First-principles data

* ordered Ba$_{0.5}$Sr$_{2.5}$As$_{2}$ (C2/m): r2SCAN+rVV10 conduction-band density-of-states effective mass 0.83 m₀, effective conduction band density of states (300 K) 1.9e+19 per cm³, ΔE to next CB 1.03 eV, effective mass of a hole (m*$_{h}$) 0.41 m₀, density of states effective mass of holes 1.3 m₀, VB effective density of states at 300 K 3.8e+19 per cm³
* SrMgSbF (P4/nmm): r²SCAN m$_{e}$* 0.32 m₀
* MnNiAs (P-62m): r²SCAN (remark: without LO-TO splitting) highest-frequency Γ mode without LO–TO splitting 256 1/cm
* BaPrSn$_{2}$S$_{6}$ (Pmc2$_{1}$): r²SCAN 3p orbital population per S atom (occupied states) 4.8, occupied S 3p band centre relative to the VBM -2.37 eV
* NpAsP (P4/nmm): r²SCAN principal EFG component V$_{zz}$ at the As site -26.6 ×10²¹ V/m², electric field gradient asymmetry η at the arsenic nucleus 0.00, magnitude of the As quadrupole coupling constant 200 MHz, highest ν$_{NQR}$(As) 100 MHz, principal EFG component V$_{zz}$ at the P site 2.92 ×10²¹ V/m², electric field gradient asymmetry η at the phosphorus nucleus 0.00
* Rb$_{3}$AuO(100) [Pm-3m]/TiO$_{2}$(112) [I4$_{1}$/amd] interface: r2SCAN+rVV10 with HSE06 band edges valence-band edge of the film above that of the substrate 2.86 eV, conduction-band edge of the film above that of the substrate 0.240 eV
* Ca$_{5}$P$_{8}$ (C2/m): r²SCAN F$_{vib}$(50 K) 44 meV per atom, F$_{vib}$(100 K) 42 meV per atom, F$_{vib}$(200 K) 29 meV per atom, F$_{vib}$(298 K) 6 meV per atom, F$_{vib}$(600 K) -104 meV per atom, F$_{vib}$(1000 K) -307 meV per atom
* SrHfCu$_{4}$Al$_{2}$ (P-6m2): r²SCAN net spin moment μ$_{S}$ from a spin-orbit calculation 0.47 μB per formula unit
* Sr$_{4}$BiSbN (Cmcm): r2SCAN+rVV10 density ρ 5.25 g/cm³
* NaBiS$_{2}$ (I4$_{1}$/amd), +0.5% uniaxial deformation along [110]: MACE-MPA-0 (machine-learned potential) cell volume per atom 24.1 Å3/atom
* In$_{2}$Sn (R-3m), recoil-free γ-ray resonance absorption by tin-119: r²SCAN isomer shift at Sn nuclei (CaSnO$_{3}$ or SnO$_{2}$ standard) 2.45 mm/s, nuclear quadrupole splitting of Sn 1.02 mm/s, principal EFG component V$_{zz}$ at the Sn site -12.3 ×10²¹ V/m², electric field gradient asymmetry η at the tin nucleus 0.00
* CrBO3 (R-3c), (10-14) surface, ending in O over CrBO, from the bulk band edges: HSE06 E$_{vac}$ − E$_{VBM}$ 7.86 eV
* Tl$_{2}$CuBrCl$_{3}$ (Cmmm): r2SCAN+U+rVV10 6s orbital population per Tl atom (occupied states) 1.9, occupied Tl 6s band centre relative to the VBM -3.82 eV, 6p orbital population per Tl atom (occupied states) 0.8, 3d orbital population per Cu atom (occupied states) 9.4, occupied Cu 3d band centre relative to the VBM -3.89 eV, 4p orbital population per Br atom (occupied states) 5.4
* YNpCl$_{6}$ (C2): r2SCAN+rVV10 principal EFG component V$_{zz}$ at the Y site 1.72 ×10²¹ V/m², electric field gradient asymmetry η at the yttrium nucleus 0.10
* Hf$_{2}$Ru$_{3}$Sb$_{2}$ (R3m), p-type carriers: HSE06+SOC Seebeck coefficient (1e+18 cm⁻³ doping, 300 K) 450 uV/K, Seebeck coefficient (1e+19 cm⁻³ doping, 300 K) 258 uV/K, Seebeck coefficient (1e+20 cm⁻³ doping, 300 K) 105 uV/K, Seebeck coefficient (1e+21 cm⁻³ doping, 300 K) 30 uV/K
* LaRhAuSn$_{2}$ (P4/nmm): r²SCAN Fermi-level DOS including spin-orbit effects 0.48 per eV per atom
* Ir(111) on LaAlO3(10−14) (rhombohedral perovskite structure): r2SCAN+rVV10 (remark: this method failed a lab check: a work of adhesion's change between two substrates) reversible work per unit area to separate the interface into two free surfaces 1.36 J m⁻², W$_{adh}$ (upper limit 2 × metal surface energy) 1.36 J m⁻², contact angle (CA) 122 deg
* B$_{4}$As$_{3}$P (Pmn2$_{1}$): G₀W₀@r2SCAN (with r2SCAN's spin-orbit coupling added) calculated lowest direct energy gap at the G0W0 level including spin–orbit interaction 1.95 eV, lowest direct bandgap relative to the fundamental bandgap (one-shot GW with spin-orbit interaction) 0.10 eV
* K$_{2}$Cr$_{2}$SiSe$_{6}$ (C2/m): HSE06 calculated minimum vertical gap between the valence and conduction bands 2.20 eV
* Sc$_{3}$Pd (Cmcm): r²SCAN electronic density of states near the Fermi level (within about 0.2 eV) 1.410 states/eV per atom
* BaCdAlF$_{7}$ (P2/c), ion: Mn2+: r2SCAN+U, scaled to measurement photoluminescence (PL) emission energy of divalent manganese from r2SCAN with a Hubbard U correction 2.31 eV
* C$_{17}$H$_{23}$NO$_{4}$ (P1): r2SCAN+rVV10 2p orbital population per C atom (occupied states) 2.8, occupied C 2p band centre relative to the VBM -4.79 eV, 1s orbital population per H atom (occupied states) 0.7, occupied H 1s band centre relative to the VBM -5.34 eV, 2p orbital population per O atom (occupied states) 4.6, occupied O 2p band centre relative to the VBM -3.91 eV
* Ca2Ti7O16 (R-3), at 300 K: r²SCAN lattice heat conductivity 3.1 W m-1 K-1, lattice thermal conductivity κ$_{l}$ in the absence of isotopic disorder 3.1 W m-1 K-1, lattice thermal conductivity at a grain size of 100 nm 2.9 W m-1 K-1, thermal diffusivity of the lattice 1.1 mm²/s, constant-volume heat capacity 2.95 MJ/(m³ K), heat-capacity-weighted anharmonic linewidth-to-frequency ratio in percent 4.8
* Ti$_{3}$NiPt$_{2}$Ga$_{2}$Al (Amm2): r²SCAN heat of formation -0.83 eV atom⁻¹